Simulation summary

We ran PBEsol+DMFT on CoPt4Ni (P4/mmm) and found that its electronic heat capacity coefficient γ is 69.30 mJ/(mol K²).
We ran PBEsol+DMFT on Zr$_3$PtNiAgAl$_3$ (P$\bar{6}$2m) and found that its electronic heat capacity coefficient γ is 7.326 mJ/(mol K²).